DFT results

## tin dibromide [Pnma]
HSE06+D3 results
maximum phonon frequency ω_max at Γ (HSE06, no NAC): 179 cm^-1
Raman scattering efficiency of the strongest peak above 50 cm⁻¹ (HSE06): 1971.2 10⁻⁹ per cm and steradian
integrated intensity of the strongest Raman mode normalized to the total spectral area, calculated with HSE06: 32 %
sum of HSE06 scattering efficiencies of all Raman peaks above 50 cm⁻¹ excluding longitudinal optical phonons: 6078.0 10⁻⁹ per cm and steradian
wavenumber of the most intense Raman band calculated with HSE06: 143 cm^-1

## Zn₂OS [I4̄2d]
HSE06 hybrid DFT results
maximum phonon frequency ω_max at Γ (HSE06, no NAC): 474 cm^-1
HSE06 integrated intensity of the strongest infrared band: 693 km/mol per formula unit
total IR intensity per unit volume (HSE06): 29.66 km/mol per Å³
strongest IR line intensity normalized to the sum of all IR intensities, calculated with HSE06: 38 %
strongest IR-active phonon frequency from the HSE06 hybrid functional: 287 cm^-1

## CuCd2GaS4 [Cm]
HSE06 hybrid DFT results
maximum phonon frequency ω_max at Γ (HSE06, no NAC): 353 cm^-1
HSE06 integrated intensity of the strongest infrared band: 406 km/mol per formula unit
total IR intensity per unit volume (HSE06): 10.80 km/mol per Å³
strongest IR line intensity normalized to the sum of all IR intensities, calculated with HSE06: 20 %
strongest IR-active phonon frequency from the HSE06 hybrid functional: 262 cm^-1